Calculated properties

Within r2SCAN+rVV10 with HSE06 band edges, antisite Sb on the Al sublattice (SbAl) in Ga2AlSb3 [I-4m2, tetragonal] is found to have a unpaired electrons (charge +2) of 0.00, a unpaired electrons (charge +1) of 1 and a unpaired electrons (charge 0) of 0.00.
Within r2SCAN with HSE06 band edges, a vacancy on the O sublattice (VO) in Ba2LaTaO6 [C2/m, monoclinic] (site 8j at 0.04 0.27 0.31) (remark: further charges may be stable) is found to have a unpaired electrons (charge +2) of 0.00, a unpaired electrons (charge +1) of 1 and a unpaired electrons (charge 0) of 0.00.
Interstitial Al (Al_i) in InAl3P4 [P-43m, cubic] was studied in r2SCAN with HSE06 band edges (remark: further charges may be stable), where its unpaired electrons (charge +3) equals 0.00, its unpaired electrons (charge +2) equals 1 and its unpaired electrons (charge +1) equals 0.00.
Antisite In on the Zn sublattice (InZn) in ZnInPS [R3m, rhombohedral] was studied in r2SCAN with HSE06 band edges, where its unpaired electrons (charge +1) equals 0.00, its unpaired electrons (charge 0) equals 1 and its unpaired electrons (charge -1) equals 0.00.
Within r2SCAN with HSE06 band edges, a Mg-for-Al substitution (MgAl) in GaAl2N3 [Cc, monoclinic] (site 4a at 0 0.25 0.5) (remark: further charges may be stable) is found to have a unpaired electrons (charge 0) of 1 and a unpaired electrons (charge -1) of 0.00.
A Li-for-Sr substitution (LiSr) in strontium dialuminate (SrAl4O7) [C2/c, monoclinic] was studied in r2SCAN with HSE06 band edges (remark: further charges may be stable), where its unpaired electrons (charge 0) equals 1 and its unpaired electrons (charge -1) equals 0.00.
Within r2SCAN with HSE06 band edges, a vacancy on the Fe sublattice (VFe) in FeSi4As4 [P1, triclinic] is found to have a unpaired electrons (charge 0) of 0.00, a unpaired electrons (charge -1) of 1 and a unpaired electrons (charge -2) of 0.00.
Cd on B's site in h-BN [P63/mmc] was studied in r2SCAN+rVV10 with HSE06 band edges (remark: further charges may be stable), where its unpaired electrons (charge +1) equals 2, its unpaired electrons (charge 0) equals 1 and its unpaired electrons (charge -1) equals 0.00.
A vanadium-for-Ta substitution in lanthanum tantalate (LaTaO4) [Cmc21, orthorhombic] was studied in r2SCAN with HSE06 band edges (remark: The perfect crystal gains by a distortion that a defect or a carrier set off in the larger supercell, so it is probably unstable at 0 K, and these numbers are for the undistorted form), where its unpaired electrons (charge +4) equals 0.00, its unpaired electrons (charge +3) equals 1, its unpaired electrons (charge +2) equals 0.00, its unpaired electrons (charge 0) equals 0.00, its unpaired electrons (charge -1) equals 1 and its unpaired electrons (charge -2) equals 2.
Interstitial Ca (Ca_i) in CaCuAs [P63/mmc, hexagonal] was studied in r2SCAN with HSE06 band edges (remark: further charges may be stable), where its unpaired electrons (charge +2) equals 0.00, its unpaired electrons (charge +1) equals 1 and its unpaired electrons (charge 0) equals 0.00.
A vacancy on the S sublattice (VS) in W2SeS3 [P-6m2, hexagonal] (site 2g at 0 0 0.31) was studied in r2SCAN+rVV10 with HSE06 band edges, where its unpaired electrons (charge 0) equals 0.00, its unpaired electrons (charge -1) equals 1 and its unpaired electrons (charge -2) equals 0.00.
Within r2SCAN with HSE06 band edges, N on O's site in NaTa3O8 [Ibam] (site 16k at 0.19 0.36 0.3) (remark: further charges may be stable) is found to have a unpaired electrons (charge +3) of 0.00, a unpaired electrons (charge +2) of 1 and a unpaired electrons (charge -1) of 0.00.